Simulation summary

GaZnIrFe2RuTi2 (space group I2_12_12_1) / GGA-PBEsol (remark: another spin order may be lower) / net magnetic moment: 1.62 μB per formula unit
barium thorium tin carbide (Ba2Th3Sn3C) (space group P6_3/mcm) / r²SCAN / net magnetic moment: 0.00 μB per formula unit
magnesium beryllium gallium telluride (MgBeGa2Te5) (space group P1) / r²SCAN / total magnetic moment: 0.00 μB per formula unit
Zr3Ir intermetallic (space group Pm-3n) / GGA-PBE / net moment: 0.00 μB/formula unit
titanium zinc antimonide (Ti6ZnSb) (space group P-6m2) / r2SCAN+rVV10 (remark: the magnetic order is undecided) / magnetic moment: 0.00 μB/formula unit
barium niobium rhenium oxide (Ba8Nb7ReO28) (space group Cm) / r²SCAN (remark: the magnetic order is undecided) / magnetic moment per formula unit: 2.00 μB
La2TiGaO6 (space group R-3) / GGA-PBE (remark: another spin order may be lower) / net moment: 1.0 μB/formula unit
AlMgGd3Si3O10N2 (space group I4_1/a) / r²SCAN (remark: the magnetic order is undecided) / total magnetic moment per formula unit: 0.00 μB
VSb3Se8 (space group R-3m) / rVV10 / total spin moment: 1.15 μB/formula unit
potassium zinc manganese fluoride (K3Zn2MnF9) (space group P4/mmm) / r2SCAN+U / net moment per formula unit: 0.00 μB
MgSrPF (space group P4/nmm) / HSE / magnetic moment: 0.00 μB per formula unit
strontium erbium ruthenium oxide (Sr3Er2Ru12O36) (space group P-3m1) / r²SCAN (remark: 4f moments left out) / magnetic moment: 0.00 μB/formula unit
lanthanum tin selenide (LaSnSe) (space group P4/nmm) / r2SCAN+rVV10 / net magnetic moment: 0.00 μB per formula unit
zirconium cobalt boride (ZrCo3B2) (space group P6/mmm) / GGA-PBEsol / total magnetic moment per formula unit: 0.00 μB
Sc5Co4Sn (space group P4/mmm) / N12 (remark: doubtful) / magnetic moment per formula unit: 0.34 μB
AlNbN2 (space group P63/mmc) / r²SCAN / magnetic moment: 0.00 μB/formula unit